DFT results

HSE06 + SOC gives hole carriers in K3VO3S [P21/m, No. 11] (remark: The holes are so heavy that they may hop rather than move in bands, which the calculation assumes) a Seebeck coefficient at 300 K (doping 1e+18 per cm³) of 754 μV/K, a Seebeck coefficient at 300 K (doping 1e+19 per cm³) of 556 μV/K, a Seebeck coefficient at 300 K (doping 1e+20 per cm³) of 357 μV/K and a Seebeck coefficient at 300 K (doping 1e+21 per cm³) of 157 μV/K.
r2SCAN + SOC predicts that hole carriers in MgCdS2 [P-4m2, No. 115] has a Seebeck coefficient at 300 K (doping 1e+18 per cm³) of 602 μV/K, a Seebeck coefficient at 300 K (doping 1e+19 per cm³) of 406 μV/K, a Seebeck coefficient at 300 K (doping 1e+20 per cm³) of 224 μV/K and a Seebeck coefficient at 300 K (doping 1e+21 per cm³) of 95 μV/K.
HSE06 + SOC predicts that electrons in Ba3Te4O11 [P-1] has a Seebeck coefficient at 300 K (doping 1e+18 per cm³) of -615 μV/K, a Seebeck coefficient at 300 K (doping 1e+19 per cm³) of -417 μV/K, a Seebeck coefficient at 300 K (doping 1e+20 per cm³) of -221 μV/K and a Seebeck coefficient at 300 K (doping 1e+21 per cm³) of -38 μV/K.
r2SCAN + SOC predicts that hole carriers in Cs2KYF6 [Fm-3m, No. 225] (remark: The holes are so heavy that they may hop rather than move in bands, which the calculation assumes) has a Seebeck coefficient at 300 K (doping 1e+18 per cm³) of 866 μV/K, a Seebeck coefficient at 300 K (doping 1e+19 per cm³) of 667 μV/K, a Seebeck coefficient at 300 K (doping 1e+20 per cm³) of 469 μV/K and a Seebeck coefficient at 300 K (doping 1e+21 per cm³) of 271 μV/K.
r2SCAN + SOC gives conduction-band electrons in Ba3P2S8 [P-3m1, No. 164] a Seebeck coefficient at 300 K (doping 1e+18 per cm³) of -407 μV/K, a Seebeck coefficient at 300 K (doping 1e+19 per cm³) of -218 μV/K, a Seebeck coefficient at 300 K (doping 1e+20 per cm³) of -87 μV/K and a Seebeck coefficient at 300 K (doping 1e+21 per cm³) of -19 μV/K.
HSE06 + SOC gives hole carriers in Ba4BiSbO [I4mm, No. 107] a Seebeck coefficient at 300 K (doping 1e+18 per cm³) of 353 μV/K, a Seebeck coefficient at 300 K (doping 1e+19 per cm³) of 172 μV/K, a Seebeck coefficient at 300 K (doping 1e+20 per cm³) of 52 μV/K and a Seebeck coefficient at 300 K (doping 1e+21 per cm³) of 21 μV/K.
HSE06 + SOC gives holes in Ca2ZnMoO6 [P21/c] a Seebeck coefficient at 300 K (doping 1e+18 per cm³) of 745 μV/K, a Seebeck coefficient at 300 K (doping 1e+19 per cm³) of 548 μV/K, a Seebeck coefficient at 300 K (doping 1e+20 per cm³) of 360 μV/K and a Seebeck coefficient at 300 K (doping 1e+21 per cm³) of 197 μV/K.
HSE06 + SOC predicts that conduction-band electrons in YPSe3S [P-1, No. 2] has a Seebeck coefficient at 300 K (doping 1e+18 per cm³) of -539 μV/K, a Seebeck coefficient at 300 K (doping 1e+19 per cm³) of -342 μV/K, a Seebeck coefficient at 300 K (doping 1e+20 per cm³) of -160 μV/K and a Seebeck coefficient at 300 K (doping 1e+21 per cm³) of -44 μV/K.
HSE06 + SOC predicts that hole carriers in SrCdBi2 [I4/mmm, No. 139] has a Seebeck coefficient at 300 K (doping 1e+18 per cm³) of -107 μV/K, a Seebeck coefficient at 300 K (doping 1e+19 per cm³) of -106 μV/K, a Seebeck coefficient at 300 K (doping 1e+20 per cm³) of -79 μV/K and a Seebeck coefficient at 300 K (doping 1e+21 per cm³) of 42 μV/K.
HSE06 + SOC gives conduction-band electrons in Cs2PtC2 [P-3m1, No. 164] a Seebeck coefficient at 300 K (doping 1e+18 per cm³) of -420 μV/K, a Seebeck coefficient at 300 K (doping 1e+19 per cm³) of -229 μV/K, a Seebeck coefficient at 300 K (doping 1e+20 per cm³) of -97 μV/K and a Seebeck coefficient at 300 K (doping 1e+21 per cm³) of -54 μV/K.
HSE06 + SOC gives hole carriers in chalcopyrite BeGeP2 a Seebeck coefficient at 300 K (doping 1e+18 per cm³) of 486 μV/K, a Seebeck coefficient at 300 K (doping 1e+19 per cm³) of 296 μV/K, a Seebeck coefficient at 300 K (doping 1e+20 per cm³) of 140 μV/K and a Seebeck coefficient at 300 K (doping 1e+21 per cm³) of 39 μV/K.
HSE06 + SOC predicts that electrons in Cs2PbCl6 [Fm-3m] has a Seebeck coefficient at 300 K (doping 1e+18 per cm³) of -398 μV/K, a Seebeck coefficient at 300 K (doping 1e+19 per cm³) of -208 μV/K and a Seebeck coefficient at 300 K (doping 1e+20 per cm³) of -67 μV/K.
r2SCAN + SOC gives hole carriers in Zr2TiSe6 [C2/m, No. 12] (remark: The undoped crystal's own electrons and holes change the coefficient by 10 μV/K or more up to 10¹⁹ per cm³ at 300 K, up to 10²⁰ at 600 K and up to 10²⁰ at 900 K, and the second set's often at heavier doping and lower temperature too. Those values hang on the gap, and on giving electrons and holes the same relaxation time. r2SCAN usually makes a gap too narrow. HSE06 gives these bands a gap of 0.47 eV) a Seebeck coefficient at 300 K (doping 1e+18 per cm³) of 125 μV/K, a Seebeck coefficient at 300 K (doping 1e+19 per cm³) of 206 μV/K, a Seebeck coefficient at 300 K (doping 1e+20 per cm³) of 102 μV/K and a Seebeck coefficient at 300 K (doping 1e+21 per cm³) of 30 μV/K.
HSE06 + SOC gives hole carriers in ZrSnF6 [Fm-3m, No. 225] a Seebeck coefficient at 300 K (doping 1e+18 per cm³) of 580 μV/K, a Seebeck coefficient at 300 K (doping 1e+19 per cm³) of 382 μV/K, a Seebeck coefficient at 300 K (doping 1e+20 per cm³) of 195 μV/K and a Seebeck coefficient at 300 K (doping 1e+21 per cm³) of 64 μV/K.
r2SCAN + SOC gives holes in Cu2MoS4 [P-42m] (remark: The undoped crystal's own electrons and holes change the coefficient by 10 μV/K or more up to 10¹⁸ per cm³ at 900 K, and the second set's often at heavier doping and lower temperature too. Those values hang on the gap, and on giving electrons and holes the same relaxation time. r2SCAN usually makes a gap too narrow. HSE06 gives these bands a gap of 1.82 eV) a Seebeck coefficient at 300 K (doping 1e+18 per cm³) of 595 μV/K, a Seebeck coefficient at 300 K (doping 1e+19 per cm³) of 399 μV/K, a Seebeck coefficient at 300 K (doping 1e+20 per cm³) of 220 μV/K and a Seebeck coefficient at 300 K (doping 1e+21 per cm³) of 91 μV/K.
HSE06 + SOC predicts that electrons in SrPO3F [P21/c] has a Seebeck coefficient at 300 K (doping 1e+18 per cm³) of -399 μV/K, a Seebeck coefficient at 300 K (doping 1e+19 per cm³) of -209 μV/K and a Seebeck coefficient at 300 K (doping 1e+20 per cm³) of -66 μV/K.
r2SCAN + SOC predicts that conduction-band electrons in CdZn3Se4 [Amm2, No. 38] has a Seebeck coefficient at 300 K (doping 1e+18 per cm³) of -227 μV/K, a Seebeck coefficient at 300 K (doping 1e+19 per cm³) of -79 μV/K and a Seebeck coefficient at 300 K (doping 1e+20 per cm³) of -22 μV/K.
r2SCAN + SOC predicts that holes in Ca2ScSbO6 [P21/c] has a Seebeck coefficient at 300 K (doping 1e+18 per cm³) of 769 μV/K, a Seebeck coefficient at 300 K (doping 1e+19 per cm³) of 571 μV/K, a Seebeck coefficient at 300 K (doping 1e+20 per cm³) of 374 μV/K and a Seebeck coefficient at 300 K (doping 1e+21 per cm³) of 186 μV/K.
r2SCAN + SOC predicts that holes in HP2-SiS2 [P21/c] has a Seebeck coefficient at 300 K (doping 1e+18 per cm³) of 690 μV/K, a Seebeck coefficient at 300 K (doping 1e+19 per cm³) of 492 μV/K, a Seebeck coefficient at 300 K (doping 1e+20 per cm³) of 295 μV/K and a Seebeck coefficient at 300 K (doping 1e+21 per cm³) of 106 μV/K.
r2SCAN + SOC predicts that hole carriers in CsCl-type CsBr [Pm-3m, No. 221] has a Seebeck coefficient at 300 K (doping 1e+18 per cm³) of 647 μV/K, a Seebeck coefficient at 300 K (doping 1e+19 per cm³) of 449 μV/K, a Seebeck coefficient at 300 K (doping 1e+20 per cm³) of 258 μV/K and a Seebeck coefficient at 300 K (doping 1e+21 per cm³) of 118 μV/K.
r2SCAN + SOC gives conduction-band electrons in defect chalcopyrite HgGa2Te4 [I-4, No. 82] (remark: The undoped crystal's own electrons and holes change the coefficient by 10 μV/K or more up to 10¹⁸ per cm³ at 900 K, and the second set's often at heavier doping and lower temperature too. Those values hang on the gap, and on giving electrons and holes the same relaxation time. r2SCAN usually makes a gap too narrow. HSE06 gives these bands a gap of 1.25 eV) a Seebeck coefficient at 300 K (doping 1e+18 per cm³) of -385 μV/K, a Seebeck coefficient at 300 K (doping 1e+19 per cm³) of -203 μV/K, a Seebeck coefficient at 300 K (doping 1e+20 per cm³) of -75 μV/K and a Seebeck coefficient at 300 K (doping 1e+21 per cm³) of -26 μV/K.
r2SCAN + SOC predicts that electrons in CoAuSe2 [R-3m] (remark: The undoped crystal's own electrons and holes change the coefficient by 10 μV/K or more up to 10²⁰ per cm³ at 300 K, up to 10²⁰ at 600 K and up to 10²¹ at 900 K, and the second set's often at heavier doping and lower temperature too. Those values hang on the overlap, and on giving electrons and holes the same relaxation time. r2SCAN can close a real gap. HSE06 gives these bands a gap of 0.36 eV) has a Seebeck coefficient at 300 K (doping 1e+18 per cm³) of -67 μV/K, a Seebeck coefficient at 300 K (doping 1e+19 per cm³) of -68 μV/K, a Seebeck coefficient at 300 K (doping 1e+20 per cm³) of -76 μV/K and a Seebeck coefficient at 300 K (doping 1e+21 per cm³) of -50 μV/K.
HSE06 + SOC predicts that electrons in InO [I4/mmm] has a Seebeck coefficient at 300 K (doping 1e+18 per cm³) of -284 μV/K, a Seebeck coefficient at 300 K (doping 1e+19 per cm³) of -114 μV/K and a Seebeck coefficient at 300 K (doping 1e+20 per cm³) of -29 μV/K.
r2SCAN + SOC gives hole carriers in LiC5H3O2N4·2H2O [P1, No. 1] (remark: The holes are so heavy that they may hop rather than move in bands, which the calculation assumes) a Seebeck coefficient at 300 K (doping 1e+18 per cm³) of 733 μV/K, a Seebeck coefficient at 300 K (doping 1e+19 per cm³) of 535 μV/K, a Seebeck coefficient at 300 K (doping 1e+20 per cm³) of 338 μV/K and a Seebeck coefficient at 300 K (doping 1e+21 per cm³) of 150 μV/K.
HSE06 + SOC predicts that electrons in Ag3VO4 [I-42m] has a Seebeck coefficient at 300 K (doping 1e+18 per cm³) of -444 μV/K, a Seebeck coefficient at 300 K (doping 1e+19 per cm³) of -250 μV/K and a Seebeck coefficient at 300 K (doping 1e+20 per cm³) of -90 μV/K.
HSE06 + SOC predicts that electrons in CH4LiO3P [P21/c] has a Seebeck coefficient at 300 K (doping 1e+18 per cm³) of -433 μV/K, a Seebeck coefficient at 300 K (doping 1e+19 per cm³) of -240 μV/K, a Seebeck coefficient at 300 K (doping 1e+20 per cm³) of -83 μV/K and a Seebeck coefficient at 300 K (doping 1e+21 per cm³) of -14 μV/K.
HSE06 + SOC gives conduction-band electrons in Cu2GaAlTe4 [I-4, No. 82] a Seebeck coefficient at 300 K (doping 1e+18 per cm³) of -394 μV/K, a Seebeck coefficient at 300 K (doping 1e+19 per cm³) of -209 μV/K, a Seebeck coefficient at 300 K (doping 1e+20 per cm³) of -90 μV/K and a Seebeck coefficient at 300 K (doping 1e+21 per cm³) of -36 μV/K.
HSE06 + SOC predicts that conduction-band electrons in Ca2(CN2)F2 [P-3m1, No. 164] has a Seebeck coefficient at 300 K (doping 1e+18 per cm³) of -448 μV/K, a Seebeck coefficient at 300 K (doping 1e+19 per cm³) of -254 μV/K, a Seebeck coefficient at 300 K (doping 1e+20 per cm³) of -96 μV/K and a Seebeck coefficient at 300 K (doping 1e+21 per cm³) of -19 μV/K.
r2SCAN + SOC predicts that conduction-band electrons in ε-InSe has a Seebeck coefficient at 300 K (doping 1e+18 per cm³) of -228 μV/K, a Seebeck coefficient at 300 K (doping 1e+19 per cm³) of -79 μV/K and a Seebeck coefficient at 300 K (doping 1e+20 per cm³) of -20 μV/K.
HSE06 + SOC gives hole carriers in CaPO3F·2H2O [P-1, No. 2] (remark: The holes are so heavy that they may hop rather than move in bands, which the calculation assumes) a Seebeck coefficient at 300 K (doping 1e+18 per cm³) of 758 μV/K, a Seebeck coefficient at 300 K (doping 1e+19 per cm³) of 560 μV/K, a Seebeck coefficient at 300 K (doping 1e+20 per cm³) of 361 μV/K and a Seebeck coefficient at 300 K (doping 1e+21 per cm³) of 160 μV/K.
r2SCAN + SOC predicts that hole carriers in MgCd3S4 [P-43m, No. 215] has a Seebeck coefficient at 300 K (doping 1e+18 per cm³) of 629 μV/K, a Seebeck coefficient at 300 K (doping 1e+19 per cm³) of 432 μV/K, a Seebeck coefficient at 300 K (doping 1e+20 per cm³) of 243 μV/K and a Seebeck coefficient at 300 K (doping 1e+21 per cm³) of 88 μV/K.
HSE06 + SOC gives conduction-band electrons in Mg2InVN4 [Pmn21, No. 31] a Seebeck coefficient at 300 K (doping 1e+18 per cm³) of -701 μV/K, a Seebeck coefficient at 300 K (doping 1e+19 per cm³) of -503 μV/K, a Seebeck coefficient at 300 K (doping 1e+20 per cm³) of -307 μV/K and a Seebeck coefficient at 300 K (doping 1e+21 per cm³) of -126 μV/K.